At the r2SCAN with spin–orbit coupling level, FeIrGa [P6̄2m, #189] shows a magnetic anisotropy constant K of 5.40 MJ/m³, a magnetocrystalline anisotropy energy of 1.4 meV per magnetic atom, a μ₀H_K of 14 T, a magnetic hardness parameter κ of 2.74, a theoretical maximum energy product of 180 kJ/m³ and a μ₀M_spin of 0.95 T.

According to r2SCAN, the (02-21) surface of Cu4SnP10 [R3m] (ending in half a plane of P over Sn, 3 P and CuP3, from the bulk band edges) has a surface electron affinity χ of 4.56 eV.

At the r2SCAN level, CeRh₂Sn [Amm2, #38] shows a partial DOS of Ce 5d states at EF per eV and Ce atom of 0.17, a partial DOS of Ce 4f states at EF per eV and Ce atom of 0.81, a partial DOS of Rh 4d states at EF per eV and Rh atom of 0.098, a partial DOS of Sn 5s states at EF per eV and Sn atom of 0.037 and a partial DOS of Sn 5p states at EF per eV and Sn atom of 0.13.

At the r2SCAN with HSE06's shift level, a-(Bi₂O₃)₀.₃₈₉(SiO₂)₀.₅₄₂(ZrO₂)₀.₀₆₉ (remark: a learned potential made the glass) shows a calculated optical band gap Eg from the Tauc plot of 3.785 eV.

At the r2SCAN level, Li₃VO₄ [Pmn2₁, #31] shows a Raman shift Δν̃ of the most intense peak of 842 cm^-1, a % of total integrated Raman intensity in the dominant peak of 43, a Raman scattering efficiency of the most intense mode of 150 ×10⁻⁹ per cm per sr, a sum of the scattering efficiencies of all Raman lines of 340 ×10⁻⁹ per cm per sr and a mean optical dielectric constant of 3.06.

According to r2SCAN, HfCuGa2 [Cmcm] has a mean atomic volume of 15.6 Å3/atom.

According to r2SCAN, Pd2AgZn3 [P4/mmm] has a mean imaginary dielectric constant ε₂ due to interband transitions at wavelengths of 800 to 2500 nm of 24.

At the r2SCAN level, a neutral C vacancy in Al5C3N [P63mc] (site 2b at 1/3 2/3 0.98, C-rich) shows a net moment change of 0.0 Bohr magnetons.

At the HSE06 level, BaZnCu [P6̄m2, #187] shows an E_f of -0.10 eV atom⁻¹.

According to PET-OMAD-S (machine-learned potential), BaCaLa₂Ir [P4/mmm, #123] (remark: without LO-TO splitting) has a top zone-centre optical mode of 188 cm^-1.

At the r2SCAN level, CuMoO₄ [P1̄, #2] shows an elastic modulus c24 of 15.0 GPa, an elastic modulus c25 of 1.7 GPa, an elastic modulus c26 of 56.1 GPa, an elastic modulus c34 of 20.7 GPa, an elastic modulus c35 of 10.9 GPa and an elastic modulus c36 of 12.3 GPa.

According to r2SCAN, Ni3AlGe [P-1] has an electric field gradient Vzz at Al of 1.48 ×10²¹ V/m², an EFG asymmetry parameter η at the Al site of 0.07, an Al NQCC (absolute value) of 5.26 MHz, a max. NQR freq. (Al) of 1.58 MHz, an electric field gradient Vzz at Ge of -4.23 ×10²¹ V/m² and an EFG asymmetry parameter η at the Ge site of 0.95.

At the r2SCAN with HSE06 band edges level, Li_Sr in Sr₂B₅O₉(OH)·H₂O [P1, #1] (1a site at x = 0.0, y = 0.81, z = 0.48, growth conditions giving the lowest defect formation energy) (remark: further charges may be stable) shows an energy of formation for net charge 0 with the electron chemical potential at the VBM of 1.43 eV and an energy of formation for net charge -1 with the electron chemical potential at the VBM of 3.68 eV.

According to r2SCAN, BaZnAlF7 [P21/c] has an energy above hull (E_hull) of 0.0 meV/atom, a cohesive energy per atom of 4.95 eV atom⁻¹ and a ρ of 4.76 g/cc.

At the PBEsol level, Ba₄MgTe₅ [R3̄m, #166] shows a frequency of the lowest Γ-point optical mode (negative values denote imaginary frequencies) of 33.85 cm^-1, a mean electronic dielectric constant ε∞ of 6.915, a mean long-wavelength refractive index of 2.630 and a birefringence (ne − no) of 0.003.

At the r2SCAN+rVV10 level, Ta₂C(101̄0) [P3̄m1] on La₂O₂S(011̄1) [P3̄m1] (remark: this method failed a lab check: work of separation) shows an interface separation energy of 1.83 J/m2.